With GFN1-xTB (tight binding), we obtain for Al2As5Ga3 (R3m) a cell volume V (hexagonal axes) of 692.0 Å³ and a number of formula units Z of 3. With r²SCAN, we obtain for ClIn (Fm-3m) a unit cell volume (8 atoms) of 260.4 Å³. With HSE, we obtain for AlMn4Zn3 (I4/mmm) a unit cell volume of 247.8 Å³ and a number of formula units Z of 2. With PET-OMAD-S (machine-learned potential), we obtain for CuIn2 (Fm-3m) a cell volume V of 243.9 Å³, a number of atoms in the cell of 12 and a volume per atom of 20.33 Å³. With PET-MAD-S 1.6 (machine-learned potential), we obtain for Cs2AuBr (Fm-3m) a cell volume of 640.0 Å³, a number of formula units Z of 4 and a volume per atom of 40.00 Å³. With r²SCAN, we obtain for Nb2Ru2Ir (P4/m) a unit cell volume of 154.4 Å³ and a number of formula units Z of 2. Calculations on delafossite CuLaO2 with LAK yield a volume of the unit cell (hexagonal axes, Z = 3) of 224.3 Å³ and a volume per atom of 18.69 Å³. Calculations on Li2ZrCl6 (P-31m) with r²SCAN yield a volume of the conventional unit cell (9 atoms) of 196.7 Å³. Calculations on ZB AsGa with PET-MAD-S 1.6 (machine-learned potential) yield a cell volume V (Z = 4) of 182.6 Å³. With r²SCAN, we obtain for Ge3O8Sr2 (C2/m) a volume of the conventional unit cell (Z = 2) of 328.6 Å³. With r²SCAN, we obtain for AlN4TaTi (Imma) a unit cell volume (28 atoms) of 306.6 Å³. Calculations on Nb5Pd (Cmmm) with GGA-PBEsol yield a cell volume of 203.0 Å³ and a number of atoms in the cell of 12. Calculations on Br6MnNaNp (P-31c) with r2SCAN+U+rVV10 yield a cell volume of 556.7 Å³ and a number of formula units Z of 2. With PET-MAD-S 1.6 (machine-learned potential), we obtain for Cl5InK2 (C2) a unit-cell volume (Z = 2) of 552.9 Å³ and a volume per atom of 34.55 Å³. With r2SCAN+SOC, we obtain for RhW3 (Pm-3n) a volume of the unit cell (Z = 2) of 123.5 Å³. With r²SCAN, we obtain for IO4Tl (I41/a) a volume of the unit cell of 442.3 Å³, a number of formula units Z of 4 and a volume per atom of 18.43 Å³. Calculations on BaPdHfS3 (Cmcm) with r²SCAN yield a unit-cell volume of 516.2 Å³ and a number of formula units Z of 4. With r²SCAN, we obtain for Cs3PrS3 (C2/m) a volume of the conventional unit cell (Z = 4) of 1204 Å³ and a volume per atom of 43.00 Å³. Calculations on Ca2FeCoO6 (Fm-3m) with LDA yield a unit cell volume of 395.3 Å³ and a number of atoms in the cell of 40. Calculations on kesterite Cu2Se4SiZn with r²SCAN yield a volume of the unit cell (Z = 2) of 338.1 Å³ and a volume per atom of 21.13 Å³. Calculations on Fe5MnSi2 (P-4m2) with AM05 yield a unit cell volume (8 atoms) of 83.78 Å³. Calculations on LiSSeY (R3m) with r2SCAN+D3(BJ) yield a cell volume V (hexagonal axes) of 255.1 Å³ and a number of formula units Z of 3. Calculations on rutile-type IrO2 with GGA-PBEsol yield a volume of the unit cell (6 atoms) of 63.06 Å³. With r²SCAN, we obtain for VFeP (Pnma) a volume of the conventional unit cell of 134.6 Å³ and a number of formula units Z of 4.